DFT results

formula  space group  system  method  remark  result
Zn₃AsIBr₂  Pm  -  r2SCAN+rVV10  -  nearest-neighbour Zn–As distance 2.35 Å; nearest-neighbour Zn–Br distance 2.43 Å; nearest-neighbour Zn–I distance 2.71 Å
TiP₂Se₆  Fdd2  -  r2SCAN+rVV10  -  stiffness coefficient c11 18.6 GPa; stiffness coefficient c12 7.8 GPa; stiffness coefficient c13 2.1 GPa; stiffness coefficient c22 19.5 GPa; stiffness coefficient c23 11.1 GPa; stiffness coefficient c33 45.8 GPa
Ca₂Ni₃ZnGe₄  P4̄m2  -  r2SCAN meta-GGA  -  per-atom electron population of the occupied Ni(3d) states 8.9; DOS-weighted average of E − E_F over occupied Ni 3d states -2.00 eV; per-atom electron population of the occupied Zn(3d) states 9.9; DOS-weighted average of E − E_F over occupied Zn 3d states -7.60 eV; per-atom electron population of the occupied Ge(4s) states 1.6; DOS-weighted average of E − E_F over occupied Ge 4s states -8.88 eV
Aurivillius-phase SrBi₂Nb₂O₉  Cmc2₁  La incorporated on the Sr sublattice  HSE06 hybrid DFT  further charges may be stable  (+1/0) defect level above the top of the valence band 3.17 eV; (+1/0) defect level below the bottom of the conduction band 0.47 eV